Computed values

compound	symmetry	functional	remark	net moment per formula unit [μB]
AcRh	Cmcm	GGA-PBE	-	0.00
Na2Se4SiZn	I-4	r2SCAN+rVV10	-	0.00
VOH3	Aem2	r2SCAN+D3(BJ)	another spin order may be lower	2.0
AuI4Rb2	Cmmm	r²SCAN	-	0.00
A15 AlNb3	Pm-3n	BLYP	-	0.00
cubic perovskite F3KMn	Pm-3m	optB88-vdW	in its own antiferromagnetic order	0.00
Cr3La5O18Tc3	P1	r²SCAN	-	0.00
CrO5P	Pnma	HSE06+D3	-	0.00
Mn5O8Sn	P1	r2SCAN+U	-	0.00
MoO2Pb	C2/m	rVV10	-	0.00
Cs2MnGeCl6	Fm-3m	r2SCAN+U+rVV10	-	0.00
Na2MnNb2O7	Cmcm	PBE+U	-	0.00
CrSb2	Pnnm	B3LYP	in its own antiferromagnetic order	0.00
CoCu	P2/m	GGA-PBEsol	another spin order may be lower	1.56
cuprostibite (Cu2Sb)	-	r2SCAN+D4	-	0.00
O2SSb2	Pnnm	HSE	-	0.00
AuBi2La	P4/nmm	r²SCAN	-	0.00
Co3NiO12Sr6	P1	PBE+U	another spin order may be lower	7.00
MnO6SrW	P312	r2SCAN+U	the magnetic order is undecided	3.00
β-As2Co2O7	C2/m	optB88-vdW+U	other calculations of this phase find no net moment	6.00
CeLi4Sc3Se8	R-3m	r²SCAN	-	1.00
C2CrSc	Pmmn	r²SCAN	the magnetic order is undecided	1.10
In5P8S5	C2	optB86b-vdW	-	0.00
AlGaSb2	I-42d	HSEsol	-	0.00
Nb3Ta	Fm-3m	r²SCAN	-	0.00
IrNO2F6	Cmmm	LDA	other calculations of this phase find no net moment	2.0
Fe2Li2O9Ru2	P3c1	r²SCAN	-	0.00
Cs6O	Fd-3m	r²SCAN	the magnetic order is undecided	0.70
ClNbS	P6_3mc	vdW-DF-cx	-	0.00
Fe2K3S4	P1	r²SCAN	-	0.00
AlCl2CrO2	Pmm2	rev-vdW-DF2	other calculations of this phase find no net moment	3.0
N3NbSi	C2/m	r²SCAN	-	0.00